With r2SCAN+rVV10, we obtain for K3Au3Sb2 (R-3m) a calculated Kane energy at the minimum direct band gap of 4.79 eV and a calculated energy of the absorption threshold above the fundamental gap of 0.02 eV.